At the r2SCAN+rVV10 with HSE06 band edges level, a film of trigonal praseodymium oxyselenide (0001) on cubic strontium fluoride (111) (remark: 4f levels left out) shows a valence band offset (Pr2O2Se relative to SrF2) of 4.63 eV and a conduction band offset (Pr2O2Se relative to SrF2) of -1.44 eV.
According to r2SCAN+rVV10 with HSE06 band edges, a film of monoclinic gallium oxide (100) on chalcopyrite silver aluminum telluride (103) has a valence band offset (Ga2O3 relative to AgAlTe2) of -2.92 eV and a conduction band offset (Ga2O3 relative to AgAlTe2) of -0.715 eV.
According to r2SCAN+rVV10 with HSE06 band edges, Pm-3m KMgH3(100) on F-43m InP(100), fit 2 has a valence band offset (KMgH3 relative to InP) of -0.951 eV and a conduction band offset (KMgH3 relative to InP) of 1.28 eV.
According to r2SCAN+rVV10 with dielectric-dependent hybrid r2SCAN band edges, a film of chalcopyrite magnesium germanium phosphide (001) on tetragonal AlInAs2(001) [zincblende (100)] (remark: not checked against measurements) has a valence band offset (MgGeP2 relative to AlInAs2) of -0.52 eV and a conduction band offset (MgGeP2 relative to AlInAs2) of 0.16 eV.
According to r2SCAN+rVV10 with HSE06 band edges, a film of tetragonal InGaP2(112) [zincblende (110)] on tetragonal copper indium sulfide (110), fit 2 (remark: not checked against measurements) has a valence band offset (InGaP2 relative to CuInS2) of 0.18 eV and a conduction band offset (InGaP2 relative to CuInS2) of 0.77 eV.
According to r2SCAN+rVV10 with HSE06 band edges, Pm-3m KNiF3(100) on F-43m InP(100) has a valence band offset (KNiF3 relative to InP) of -2.00 eV and a conduction band offset (KNiF3 relative to InP) of 2.87 eV.
According to r2SCAN+rVV10 with HSE06 band edges, a film of antifluorite sodium oxide (110) on orthorhombic BaSiN2(010) has a valence band offset (Na2O relative to BaSiN2) of -1.55 eV and a conduction band offset (Na2O relative to BaSiN2) of -2.10 eV.
According to r2SCAN+rVV10 with HSE06 band edges, a film of zinc-blende zinc telluride (110) on zircon-type hafnium silicate (100) has a valence band offset (ZnTe relative to HfSiO4) of 3.94 eV and a conduction band offset (ZnTe relative to HfSiO4) of -1.32 eV.
At the r2SCAN+rVV10 with dielectric-dependent hybrid r2SCAN band edges level, a film of tetragonal copper aluminum diselenide (110) on cubic germanium(110) (remark: not checked against measurements) shows a valence band offset (CuAlSe2 relative to Ge) of -1.32 eV and a conduction band offset (CuAlSe2 relative to Ge) of 0.63 eV.
According to r2SCAN+rVV10 with HSE06 band edges, a film of orthorhombic arsenic pentoxide (100) on tetragonal zinc gallium telluride (100) has a valence band offset (As2O5 relative to ZnGa2Te4) of -3.55 eV and a conduction band offset (As2O5 relative to ZnGa2Te4) of -1.30 eV.
At the r2SCAN+rVV10 with HSE06 band edges level, C2/m Lu2Si2O7(110) on Fm-3m MgSe(100) shows a valence band offset (Lu2Si2O7 relative to MgSe) of -3.05 eV and a conduction band offset (Lu2Si2O7 relative to MgSe) of 1.14 eV.
At the r2SCAN+rVV10 with HSE06 band edges level, I41/amd TiO2(112) on Pmc21 AlGaN2(100) [wurtzite (11-20)] shows a valence band offset (TiO2 relative to AlGaN2) of -0.97 eV and a conduction band offset (TiO2 relative to AlGaN2) of -1.76 eV.